Computed values

Compound, Space group, Method, avg. NN distance at the W site (12 neighbors) [Å]
ordered WSi0.5Ge0.5, "P2/m, No. 10", r2SCAN, 2.810